Computed values

Q: What does PBEsol+DMFT give for hexagonal Ni7Sn (space group P-6m2, hexagonal) (biaxially strained by -1.2% in the (0001) plane)?
A: The electronic heat capacity coefficient γ is 94.56 mJ/(mol K²).

Q: What does DFT (r2SCAN) give for Zr3Rh4Zn (space group R-3m)?
A: The energy above hull is 55 meV/atom, the cohesive energy is 5.84 eV/atom, the states at Fermi level is 0.80 per eV per atom, the unenhanced Sommerfeld coefficient is 15.04 mJ/(mol K²) and the density is 9.34 g/cm³.

Task: estimate the DFT (r2SCAN) result for hexagonal Y2Mg3Cu (space group P63/mmc, hexagonal).
Answer: energy above hull 92 meV/atom, cohesive energy 2.94 eV/atom, states at Fermi level 0.89 per eV per atom, unenhanced Sommerfeld coefficient 12.54 mJ/(mol K²) and density 3.74 g/cm³

When NiSi (Pnma) is measured, the linear thermal expansion coefficient is 12 10⁻⁶/K (approximate average for polycrystalline thin film), the heat capacity is 10.9 cal/(mol K) (293 K) and the standard entropy is 44.4 J/(mol K) (298 K).
Task: estimate the DFT (PBEsol) result for B20 NiSi (space group P213, cubic).
Answer: lowest optical phonon at the zone centre (negative if imaginary) 117.0 cm⁻¹, mean linear thermal expansion coefficient at 300 K 12.27 10⁻⁶/K, mean Grüneisen parameter at 300 K 2.202, heat capacity at constant pressure at 300 K 46.02 J/(mol K) and entropy at 298.15 K 52.02 J/(mol K)

Q: What does DFT (r2SCAN) give for Sr3Ag2Sn2 (space group Pbcm)?
A: The energy above hull is 6 meV/atom, the cohesive energy is 3.10 eV/atom, the states at Fermi level is 0.05 per eV per atom, the unenhanced Sommerfeld coefficient is 0.77 mJ/(mol K²), the density is 5.68 g/cm³ and the formation energy with spin-orbit coupling is -0.581 eV/atom.

Task: estimate the PBEsol+DMFT result for monoclinic TiPt3CuAg (space group Pm, monoclinic).
Answer: electronic heat capacity coefficient γ 6.450 mJ/(mol K²)

Q: What does PBEsol+DMFT give for tetragonal Co2RhAl (space group P4/mmm, tetragonal)?
A: The electronic heat capacity coefficient γ is 37.632 mJ/(mol K²).

Q: What does DFT (r2SCAN) give for tetragonal Y5RhS4 (space group I4/mmm, tetragonal)?
A: The energy above hull is 38 meV/atom, the cohesive energy is 5.73 eV/atom, the states at Fermi level is 0.44 per eV per atom, the unenhanced Sommerfeld coefficient is 10.3 mJ/(mol K²) and the density is 5.19 g/cm³.

Task: estimate the r²SCAN+rVV10, harmonic result for orthorhombic CaNi3Zn2 (space group Cmmm, orthorhombic).
Answer: ratio of the lowest phonon gap's upper edge to its lower (1 if there is no gap) by r2SCAN 1, zero-point energy by r2SCAN 32.5 meV per atom and vibrational entropy at 298 K by r2SCAN 189.6 J/(mol K)

Task: estimate the PBEsol+DMFT result for WMn2Pt (space group P4/mmm) (+1.6% uniaxial strain along [110], other dimensions held).
Answer: electronic heat capacity coefficient γ 30.424 mJ/(mol K²)

Q: What does PBEsol+DMFT give for tetragonal MoPdCoNiGe2 (space group P4mm, tetragonal) (superlattice with a 2 + 2 repeat)?
A: The electronic heat capacity coefficient γ is 13.932 mJ/(mol K²).

Q: What does DFT (r2SCAN) give for tetragonal BaCu2Au9 (space group I41/amd, tetragonal)?
A: The energy above hull is 15 meV/atom, the cohesive energy is 3.64 eV/atom, the states at Fermi level is 0.28 per eV per atom, the unenhanced Sommerfeld coefficient is 8.0 mJ/(mol K²), the density is 14.91 g/cm³ and the formation energy with spin-orbit coupling is -0.253 eV/atom.

Task: estimate the DFT (r2SCAN) result for MAX-phase Ta2GaC.
Answer: heat capacity at constant pressure at 300 K 85.2 J/(mol K), specific heat at 300 K 0.192 J/(g K) and electrons part of heat capacity 1.2 J/(mol K)

Task: estimate the r²SCAN+rVV10 result for Hf–Zr–O glass (21.3 at.% Hf, 12 at.% Zr and 66.7 at.% O) (remark: a learned potential made the glass).
Answer: vibrational entropy at 300 K 2.38 k_B per atom and zero-point energy 67.5 meV/atom

Task: estimate the DFT (r2SCAN) result for trigonal HgPtAsO6 (space group P-31c, trigonal).
Answer: energy above hull 58 meV/atom, cohesive energy 3.67 eV/atom, states at Fermi level 0.20 per eV per atom, unenhanced Sommerfeld coefficient 4.32 mJ/(mol K²), density 8.67 g/cm³ and formation energy with spin-orbit coupling -0.785 eV/atom

Task: estimate the DFT (r2SCAN) result for ZrFe2P2 (space group I4/mmm).
Answer: energy above hull 46 meV/atom, cohesive energy 5.15 eV/atom, states at Fermi level 0.36 per eV per atom, unenhanced Sommerfeld coefficient 4.25 mJ/(mol K²) and density 6.98 g/cm³

Q: What does r²SCAN+rVV10 give for SiF4 (space group I-43m)?
A: The isochoric heat capacity (50 K) is 33.0 J/(mol K), the isochoric heat capacity (100 K) is 53.0 J/(mol K), the isochoric heat capacity (200 K) is 76.5 J/(mol K), the isochoric heat capacity (298 K) is 90.5 J/(mol K), the isochoric heat capacity (600 K) is 111.0 J/(mol K) and the isochoric heat capacity (1000 K) is 119.0 J/(mol K).

Q: What does DFT (r2SCAN) give for monoclinic Li2PbO3 (space group C2/c, monoclinic)?
A: The vibrational entropy (50 K) is 10.2 J/(mol K), the vibrational entropy (100 K) is 35.4 J/(mol K), the vibrational entropy (200 K) is 90.6 J/(mol K), the vibrational entropy (298 K) is 135.6 J/(mol K), the vibrational entropy (600 K) is 229.8 J/(mol K) and the vibrational entropy (1000 K) is 303.6 J/(mol K).

Task: estimate the PBEsol+DMFT result for tetragonal TiVN (space group P4/mmm, tetragonal) (keeping the TiTaN lattice).
Answer: electronic heat capacity coefficient γ 6.063 mJ/(mol K²)

Task: estimate the DFT (r2SCAN) result for orthorhombic Zr3Se (space group Pnma, orthorhombic).
Answer: energy above hull 9 meV/atom, cohesive energy 5.68 eV/atom, states at Fermi level 0.61 per eV per atom, unenhanced Sommerfeld coefficient 5.72 mJ/(mol K²) and density 7.04 g/cm³

Task: estimate the r²SCAN+rVV10 result for hexagonal PdO2 (space group P63mc, hexagonal).
Answer: vibrational entropy (50 K) 2.7 J/(mol K), vibrational entropy (100 K) 9.3 J/(mol K), vibrational entropy (200 K) 26.7 J/(mol K), vibrational entropy (298 K) 44.4 J/(mol K), vibrational entropy (600 K) 87.3 J/(mol K) and vibrational entropy (1000 K) 123.3 J/(mol K)

Q: What does r²SCAN+rVV10 give for monoclinic NaSbF4 (space group P21/c, monoclinic)?
A: The vibrational entropy (50 K) is 23.4 J/(mol K), the vibrational entropy (100 K) is 60.0 J/(mol K), the vibrational entropy (200 K) is 125.4 J/(mol K), the vibrational entropy (298 K) is 174.6 J/(mol K), the vibrational entropy (600 K) is 271.2 J/(mol K) and the vibrational entropy (1000 K) is 346.2 J/(mol K).

Task: estimate the DFT (r2SCAN) result for orthorhombic Y3MgRhIr2Sn2 (space group Amm2, orthorhombic).
Answer: energy above hull 25 meV/atom, cohesive energy 5.31 eV/atom, states at Fermi level 0.49 per eV per atom, unenhanced Sommerfeld coefficient 10.44 mJ/(mol K²), density 8.94 g/cm³ and formation energy with spin-orbit coupling -0.826 eV/atom

Q: What does DFT (r2SCAN) give for tetragonal CdHgSe2 (space group I-42d, tetragonal)?
A: The lowest optical phonon at the zone centre (negative if imaginary) is 22.00 cm⁻¹, the mean Grüneisen parameter at 300 K is 0.301, the heat capacity at constant pressure at 300 K is 96.84 J/(mol K) and the entropy at 298.15 K is 188.92 J/(mol K).

Task: estimate the DFT (r2SCAN) result for trigonal SrMg2SbBi (space group P3m1, trigonal).
Answer: entropy at 298.15 K 195.65 J/(mol K)

Q: What does r²SCAN+U give for triclinic Fe14O15 (space group P-1, triclinic)?
A: The vibrational entropy (50 K) is 23 J/(mol K), the vibrational entropy (100 K) is 128 J/(mol K), the vibrational entropy (200 K) is 386 J/(mol K), the vibrational entropy (298 K) is 606 J/(mol K), the vibrational entropy (600 K) is 1061 J/(mol K) and the vibrational entropy (1000 K) is 1421 J/(mol K).

Task: estimate the PBEsol+DMFT result for Co2PtNi3 (space group Amm2).
Answer: electronic heat capacity coefficient γ 132.24 mJ/(mol K²)

Q: What does r²SCAN+rVV10 give for PSe (space group C2/m)?
A: The vibrational entropy (50 K) is 12.4 J/(mol K), the vibrational entropy (100 K) is 27.8 J/(mol K), the vibrational entropy (200 K) is 51.2 J/(mol K), the vibrational entropy (298 K) is 68.0 J/(mol K), the vibrational entropy (600 K) is 100.8 J/(mol K) and the vibrational entropy (1000 K) is 125.8 J/(mol K).

Task: estimate the DFT (r2SCAN) result for Y2FeAuC (space group P4/mmm).
Answer: energy above hull 0.0 meV/atom, cohesive energy 5.36 eV/atom, states at Fermi level 0.36 per eV per atom, unenhanced Sommerfeld coefficient 4.30 mJ/(mol K²), density 7.93 g/cm³ and formation energy with spin-orbit coupling -0.585 eV/atom

Task: estimate the DFT (r2SCAN) result for orthorhombic Hf5ZrCo6 (space group Immm, orthorhombic).
Answer: energy above hull 2 meV/atom, cohesive energy 5.88 eV/atom, states at Fermi level 0.41 per eV per atom, unenhanced Sommerfeld coefficient 11.6 mJ/(mol K²), density 11.54 g/cm³ and formation energy with spin-orbit coupling -0.403 eV/atom

Q: What does PBEsol+DMFT give for trigonal TaNbS4 (space group P-3m1, trigonal) (superlattice with a 2 + 2 repeat)?
A: The electronic heat capacity coefficient γ is 9.444 mJ/(mol K²).

Q: What does DFT (r2SCAN) give for tetragonal Ta3WMo4 (space group P4/mmm, tetragonal)?
A: The energy above hull is 14 meV/atom, the cohesive energy is 6.97 eV/atom, the states at Fermi level is 0.50 per eV per atom, the unenhanced Sommerfeld coefficient is 9.44 mJ/(mol K²), the density is 14.05 g/cm³ and the formation energy with spin-orbit coupling is -0.177 eV/atom.